DFT results

Within DFT-r2SCAN, orthorhombic Na2TlCdF8 in Pmmm is found to have a net magnetic moment of 1.00 μB per formula unit.

Within DFT (LDA), cubic Co2FeAl in Fm-3m is found to have a net magnetic moment of 4.77 μB per formula unit.